Calculated properties

Crystal  Symmetry  Functional  Result
Co2Ni5Ir  No. 71  r²SCAN + spin-orbit coupling  orbital magnetic moment of cobalt with spins along c 0.082 μ_B
ordered Zr0.5Ti2.5Mn2  No. 123  r²SCAN + spin-orbit coupling  orbital magnetic moment of zirconium with spins along c -0.002 μ_B; orbital magnetic moment of zirconium with spins along the a axis -0.003 μ_B
Ti3Fe2Zn3  No. 189  r²SCAN + spin-orbit coupling  orbital magnetic moment of iron with spins along the a axis 0.042 μ_B
Nb2V3Mn  No. 166  r²SCAN + spin-orbit coupling  orbital magnetic moment of vanadium with spins along the a axis -0.005 μ_B
BiAlCrO6  No. 102  r²SCAN + spin-orbit coupling  orbital magnetic moment of chromium with spins along c -0.024 μ_B
FeRuRhGa  No. 216  r²SCAN + spin-orbit coupling  orbital magnetic moment of iron with spins along the a axis 0.052 μ_B; orbital magnetic moment of ruthenium with spins along the a axis -0.006 μ_B; orbital magnetic moment of rhodium with spins along the a axis 0.018 μ_B
La12Co6Ni  Im-3  r²SCAN + spin-orbit coupling  orbital magnetic moment of cobalt with spins along c 0.041 μ_B; m_orb(Co) for M ∥ b 0.043 μ_B
V2AlSb3  No. 115  r²SCAN + spin-orbit coupling  orbital magnetic moment of vanadium with spins along the a axis -0.003 μ_B
ScNi3  Pm-3m  r²SCAN + spin-orbit coupling  orbital magnetic moment of nickel with spins along the a axis 0.019 μ_B
CoNiIr2  I-4m2  r²SCAN + spin-orbit coupling  m_orb(Co) for M ∥ b 0.069 μ_B
VNi14Sb  No. 123  r²SCAN + spin-orbit coupling  orbital magnetic moment of vanadium with spins along c -0.016 μ_B; orbital magnetic moment of vanadium with spins along the a axis -0.008 μ_B
Y2Ru3Al  No. 166  r²SCAN + spin-orbit coupling  orbital magnetic moment of yttrium with spins along c -0.002 μ_B